Simulation summary

Calculations on monoclinic Ca$_{2}$Pt$_{2}$Ga in C2/c with DFT-r2SCAN yield an intrinsic resistivity at 300 K of 40.0 μΩ cm.